a-SiC₀.₅N (2.528 g/cc) was studied in r²SCAN+rVV10 (remark: a learned potential made the glass), where its Young's modulus equals 198 GPa, its mean coordination equals 3.37, its mean bond length equals 1.773 Å, its formation energy equals -0.463 eV/atom and its pressure equals -6.4 GPa.